Simulation summary

When Dy1 In2 La1 O6 (space group Pmn2_1, No. 31) is calculated with r2SCAN+rVV10, the volume of the conventional unit cell is 267.4 Å³ and the number of formula units Z is 2.
When Cd1 Pd3 Zr2 (space group P4mm, No. 99) is calculated with r2SCAN meta-GGA, the volume of the conventional unit cell is 108.3 Å³, the number of formula units Z is 1 and the volume per atom is 18.05 Å³.
We ran r2SCAN meta-GGA on Al1 Ga1 Pd2 Sr1 (space group I-4m2, No. 119) and found that its volume of the conventional unit cell (10 atoms) is 201.9 Å³.
We ran r2SCAN+U on CoSiO3 (space group C2/c) and found that its volume of the conventional unit cell is 415.2 Å³, its number of formula units Z is 8 and its volume per atom is 10.38 Å³.